| Compound | Space group | Functional | Average ħω_LO [meV] |
|---|---|---|---|
| Zn3Al2SeS5 | R3, No. 146 | DFT-r2SCAN | 40 |